Computed values

DFT-HSE06 gives calcium-site neodymium in CaV2O6 (calcium metavanadate) (C2/m, #12) (remark: 4f levels left out) an E(+1/0) - E_VBM of 3.64 eV and an E_CBM - E(+1/0) of 0.87 eV.
DFT-HSE06 predicts that the hydrogen interstitial in β-trisilicon tetranitride (P6_3/m, #176) has an E(+1/-1) - E_VBM of 3.33 eV and an E_CBM - E(+1/-1) of 2.45 eV.
DFT-HSE06 predicts that an oxygen monovacancy in Ge2O6Ti (C2/c, #15) (frac. coords [0.13, 0.52, 0.44], Wyckoff symbol 8f) (remark: further charges may be stable) has an E(+2/0) - E_VBM of 2.94 eV, an E_CBM - E(+2/0) of 2.19 eV, an E(0/-2) - E_VBM of 4.74 eV and an E_CBM - E(0/-2) of 0.38 eV.
DFT-HSE06 gives cadmium-site indium in CdGeO5Pt (C2/c, #15) (remark: further charges may be stable) an E(+1/-1) - E_VBM of 1.73 eV and an E_CBM - E(+1/-1) of 0.63 eV.
DFT-HSE06 predicts that a substitutional gold atom complexed with a substitutional boron atom in elemental silicon-I (remark: at or just beyond a band edge in HSE06) has an E(+2/+1) - E_VBM of -0.07 eV and an E_CBM - E(+2/+1) of 1.21 eV.
r2SCAN with HSE06 band edges predicts that a strontium monovacancy in double perovskite strontium magnesium molybdenum oxide (I4/m, #87) (remark: further charges may be stable) has an E(+2/-1) - E_VBM of 0.88 eV, an E_CBM - E(+2/-1) of 2.66 eV, an E(-1/-2) - E_VBM of 1.06 eV and an E_CBM - E(-1/-2) of 2.48 eV.
DFT-HSE06 gives O on C's site next to Si on C's site in 4H-SiC (P63mc) an E(+2/0) - E_VBM of 1.57 eV and an E_CBM - E(+2/0) of 1.57 eV.
r2SCAN with HSE06 band edges gives a native arsenic interstitial in α-quartz-type gallium(III) arsenate (P3_121, #152) (remark: further charges may be stable) an E(+3/+2) - E_VBM of 2.79 eV, an E_CBM - E(+3/+2) of 2.62 eV, an E(+2/+1) - E_VBM of 3.25 eV, an E_CBM - E(+2/+1) of 2.16 eV, an E(+1/0) - E_VBM of 5.25 eV and an E_CBM - E(+1/0) of 0.16 eV.
r2SCAN with HSE06 band edges gives zirconium-site potassium in polar orthorhombic zirconium(IV) oxide an E(0/-1) - E_VBM of 1.13 eV, an E_CBM - E(0/-1) of 4.37 eV, an E(-1/-2) - E_VBM of 1.54 eV, an E_CBM - E(-1/-2) of 3.96 eV, an E(-2/-3) - E_VBM of 1.61 eV and an E_CBM - E(-2/-3) of 3.88 eV.
DD-RSH-CAM predicts that a cadmium-on-tellurium antisite in Cd2MgTe3 (Cc, #9) (Wyckoff position 4a (0.38, 0.42, 0.13)) (remark: further charges may be stable) has an E(+2/0) - E_VBM of 1.45 eV, an E_CBM - E(+2/0) of 1.18 eV, an E(0/-2) - E_VBM of 2.51 eV and an E_CBM - E(0/-2) of 0.12 eV.
DFT-r2SCAN gives arsenic-site nitrogen complexed with the hydrogen interstitial in zinc-blende gallium monoarsenide an E(+1/0) - E_VBM of 0.73 eV.
r2SCAN with HSE06 band edges predicts that barium-site sodium in orthorhombic barium difluoride (Pnma, #62) (remark: further charges may be stable) has an E(0/-1) - E_VBM of 2.38 eV and an E_CBM - E(0/-1) of 6.74 eV.